- Eu2In (Pnma), (100) facet, Eu-terminated, with In beneath and, on the other side, Eu-terminated, with Eu beneath: DFT (r2SCAN) average surface formation energy 0.63 J/m2, average of the principal surface stresses (mean of both faces, tension positive) 0.5 N/m
- Rb2NaCoF6 (Immm), (001) surface, ending in NaCoF4 over F and, on the other side, ending in F over 2 Rb: r2SCAN+U average surface formation energy 0.48 J/m2, position of filled surface states above the valence band edge 0.52 eV, average of the principal surface stresses (mean of both faces, tension positive) 0.6 N/m
- SrRu3O9 (P21/m), (021) facet, terminated by 2 O, with O beneath and, on the other side, O-terminated, with O and Ru2O beneath: DFT (r2SCAN) average surface formation energy 0.82 J/m2, average of the principal surface stresses (mean of both faces, tension positive) -0.4 N/m
- CaY4Ag5 (P4/mmm), (100) facet, terminated by 2 Ag (out of 5 Ag), with CaY4 beneath and, on the other side, terminated by 3 Ag (out of 5 Ag), with CaY4 beneath: DFT (r2SCAN) average surface formation energy 1.20 J/m2, average of the principal surface stresses (mean of both faces, tension positive) 0.4 N/m